Task: estimate the hybrid DFT (HSE06) result for BaCeAu2Sn2 in P-3m1.
Answer: calculated band gap 0.00 eV

Q: What does HSE06+SOC give for p-type carriers in barium hafnium titanium oxide (Ba8HfTi7O24) in I4mm?
A: The maximum PF/τ at 300 K is 13 ×10¹⁰ W/(m K² s), the maximum PF/τ at 600 K is 25 ×10¹⁰ W/(m K² s) and the maximum PF/τ at 900 K is 34 ×10¹⁰ W/(m K² s).

Q: What does r2SCAN+rVV10 give for a film of LaSF(001) on GaSb(100)?
A: The separation work is 0.34 J m⁻², the smallest cross-interface atomic separation is 2.58 angstrom and the dipole potential step across the interface is 0.39 eV.

Q: What does DFT (r2SCAN) give for yttrium chromate(VI) in Fddd?
A: The E above hull is 13 meV atom⁻¹, the atomization energy per atom is 5.58 eV/atom and the density is 3.69 g cm⁻³.

Experimentally, Si (Fd-3m) has a static permittivity of 11.9 (DC).
Q: What does r2SCAN+D4 give for diamond cubic silicon in Fd-3m?
A: The static dielectric constant ε_0 is 11.7.

Task: estimate the DFT (r2SCAN) result for Y3Mg2Rh3Zn in Amm2 (remark: metallic, and in good metals electrons carry most of the heat).
Answer: B/G 2.68, longitudinal sound velocity v_L 4.64 km/s, transverse acoustic velocity 2.32 km/s, mean sound velocity v_m 2.60 km/s, T_Debye 285 K and minimal lattice thermal conductivity (k_min) 0.70 W/mK

Task: estimate the r2SCAN+rVV10 result for sodium tin telluride (Na2Sn3Te6) in C2/m.
Answer: Im ε_inter at ħω = 0.5 eV 0.41, Im ε_inter at ħω = 0.75 eV 0.48, Im ε_inter at ħω = 1 eV 1.6, Im ε_inter at ħω = 1.25 eV 2.5, Im ε_inter at ħω = 1.5 eV 3.9 and Im ε_inter at ħω = 2 eV 6.5

Q: What does r2SCAN+rVV10 give for bismuth hafnium selenide (BiHfSe) in C2/m?
A: The size of the Hf NMR quadrupolar coupling C_Q is 925 MHz, the max. NQR freq. (Hf) is 198 MHz, the V_zz(Se) is 3.42 ×10²¹ V/m² and the EFG asymmetry (Se) is 0.92.

Task: estimate the r2SCAN+SOC result for CdBeSi2P4 in I-4.
Answer: valence-band spin splitting 0.00 meV and conduction-band spin splitting 7 meV

Task: estimate the DFT (r2SCAN) result for the Eu-Pd-Cd compound EuPdCd in Pnma.
Answer: L* 78, a* (CIELAB colour) 1, colour coordinate b* 4 and C* value in CIELAB color space 4

Task: estimate the r2SCAN+rVV10 result for a film of CoSn2(110) on MoO3(100).
Answer: smallest cross-interface atomic separation 1.89 angstrom and dipole potential step across the interface -2.15 eV

Task: estimate the DFT (PBEsol) result for Ti2Au2AlGa in P-4m2.
Answer: C13 107.2 GPa, C33 179.2 GPa, C44 71.09 GPa, ν_H 0.319, polycrystalline longitudinal sound velocity 4.782 km/s and aggregate shear-wave velocity V_S 2.468 km/s

Task: estimate the r2SCAN+U result for a MnGeO4(1 0 0) slab in Cmmm.
Answer: surface energy γ 1.28 J m⁻²

Task: estimate the r2SCAN+SOC result for electron transport in IrAsS in Pca2_1.
Answer: maximum PF/τ at 300 K 3.2 ×10¹⁰ W/(m K² s), maximum PF/τ at 600 K 8.1 ×10¹⁰ W/(m K² s) and maximum PF/τ at 900 K 23 ×10¹⁰ W/(m K² s)

Task: estimate the rVV10 result for a 2D slab of In3SeF7 in P3m1 (2 layers).
Answer: cleavage energy 0.14 J m⁻²

Task: estimate the DFT (r2SCAN) result for the (0001) face of scandium indium sulfide (ScInS2) in R-3m (outermost layer half a layer of In, subsurface S).
Answer: outward relaxation of surface In atoms relative to the slab center -0.42 angstrom

Task: estimate the r2SCAN+rVV10 result for yttrium sesquiselenide in C2/m.
Answer: electron effective mass m* 0.41 mₑ

Q: What does r2SCAN on a learned potential's paths give for oxygen vacancy hopping in monoclinic lanthanum tantalate (ion charge: -2, path: the easiest)?
A: The migration energy is 0.46 eV.

In experiments on GeS (Pnma), the cohesive energy is 715 kJ/mol (heats of formation). In experiments on GeS (amorphous), the density is 3.31 g/cm³ (freshly precipitated powder).
Q: What does r2SCAN+rVV10 give for germanium monosulfide in P2_1/m?
A: The E above hull is 50 meV atom⁻¹, the atomization energy per atom is 3.82 eV/atom and the density is 4.03 g cm⁻³.

Q: What does hybrid DFT (HSE06) give for holmium orthovanadate in I4_1/amd?
A: The clamped-ion dielectric permittivity ε(∞) is 3.81, the refractive index is 1.95, the birefringence is 0.178, the reflectance R (hν < E_g) is 0.104 and the optical polarizability is 9.06 Å³ per formula unit.

Task: estimate the DFT (r2SCAN) result for CeCuZn7Co15S32 in R3m.
Answer: density 4.75 g cm⁻³ and atomization energy per atom 3.96 eV/atom

Task: estimate the DFT (r2SCAN) result for BaZnSn in P63/mmc.
Answer: L* 67, a* (CIELAB colour) 12, colour coordinate b* -5 and C* value in CIELAB color space 13

Task: estimate the r2SCAN+SOC result for Hg2NaO2I in P6_222.
Answer: undoped electrical conductivity over relaxation time along the a axis at 900 K 0.00040 ×10¹⁸ per Ω m s and intrinsic c-axis conductivity normalised by the relaxation time τ at 900 K 0.00013 ×10¹⁸ per Ω m s

Task: estimate the r2SCAN+SOC result for silver(I) fluoride in Pm-3m (remark: The undoped crystal's own electrons and holes change the coefficient by 10 μV/K or more up to 10²¹ per cm³ at 300 K, up to 10²¹ at 600 K and up to 10²¹ at 900 K, and the second set's often at heavier doping and lower temperature too. Those values, of which some even have their sign reversed, hang on the overlap, and on giving electrons and holes the same relaxation time. r2SCAN can close a real gap. HSE06 gives these bands a gap of 1.18 eV).
Answer: undoped Seebeck coefficient at 300 K in the density-of-states scattering model -73 μV/K, undoped Seebeck coefficient at 600 K in the density-of-states scattering model -64 μV/K and undoped Seebeck coefficient at 900 K in the density-of-states scattering model -62 μV/K

Q: What does rMS-RPBEl give for the Fe-Co-Pd-Ni compound FeCoPd2Ni5 in Cm?
A: The mean density of states in a window of roughly ±0.4 eV centred on E_F is 0.862 states/eV per atom, the spin polarization near the Fermi level is -63.48 % and the max. atomic spin moment m_s is 3.099 μ_B.

Q: What does r2SCAN+rVV10 give for InZnAsSe in R3m?
A: The density is 5.44 g cm⁻³, the formation energy ΔE_cp relative to the most competing phases is 49 meV atom⁻¹ and the atomization energy per atom is 3.07 eV/atom.

Task: estimate the DFT (PBEsol) result for InTiSeS in R3m.
Answer: calculated band gap 0.00 eV

Q: What does DFT (r2SCAN) give for Cr3GeC in Cmcm (remark: metallic, and in good metals electrons carry most of the heat)?
A: The B/G is 1.48, the longitudinal sound velocity v_L is 6.26 km/s, the transverse acoustic velocity is 3.73 km/s, the mean sound velocity v_m is 4.13 km/s, the T_Debye is 541 K and the minimal lattice thermal conductivity (k_min) is 1.5 W/mK.

Task: estimate the r2SCAN+rVV10 result for P63/mmc GaS(0001) on F-43m BeS(111)B.
Answer: separation work 0.417 J m⁻², smallest cross-interface atomic separation 2.24 angstrom and dipole potential step across the interface -1.06 eV

Q: What does r2SCAN+rVV10 give for barium scandium hafnium sulfide (Ba2ScHfS6) in Fm-3m?
A: The reflectivity for light of wavelength 450 nm is 27 %, the reflectivity for light of wavelength 550 nm is 25 %, the reflectivity for light of wavelength 633 nm is 22 % and the reflectivity for light of wavelength 650 nm is 22 %.

Task: estimate the HISS+SOC result for Ca2PtB in R3m.
Answer: mean density of states in a window of roughly ±0.2 eV centred on E_F 0.581 states/eV per atom

Task: estimate the DFT (r2SCAN) result for Y3Pd3Al2 in P63/mcm.
Answer: reflectivity for light of wavelength 450 nm 43 %, reflectivity for light of wavelength 550 nm 54 %, reflectivity for light of wavelength 633 nm 56 % and reflectivity for light of wavelength 650 nm 56 %